First-principles data

Task: estimate the HSEsol result for ordered AlP0.5As0.5 (space group P-4m2) (under biaxial strain of +1.5% in the (001) plane).
Answer: calculated lowest direct bandgap 1.920 eV

Q: What does r2SCAN+D4 give for Ho(IO3)3 (space group R-3) (remark: 4f moments left out)?
A: The total magnetic moment per atom is 0.00 μ_B/atom.

Task: estimate the r2SCAN+rVV10 result for TlAuSe (space group Pmma).
Answer: mean atomic volume 27.2 A^3/atom

Q: What does r2SCAN meta-GGA give for LaRhZn2Al2 (space group Cmmm)?
A: The r2SCAN square-wire resistivity ρ (w = 8 nm, T = 300 K) is 36.7 uOhm cm.

Q: What does DFT (PBE) give for ErPdSn (space group P-62m) (remark: 4f moments left out)?
A: The total magnetic moment per atom is 0.00 μ_B/atom.

Task: estimate the r2SCAN+rVV10 result for NaAgCu2O4 (space group C2/m).
Answer: shear elastic modulus 28 GPa and modulus of elasticity 74 GPa

Q: What does G0W0 from HSE06 give for AuGaTe2 (space group I-42d) (start: HSE06)?
A: The minimum direct G0W0 band gap (HSE06 starting point) is 0.37 eV and the G0W0 offset of the lowest direct gap above the band gap (HSE06 starting point) is 0.00 eV.

Task: estimate the time-dependent LDA result for RaPH (space group P4/nmm).
Answer: main peak position of the TDDFT energy-loss function 21.6 eV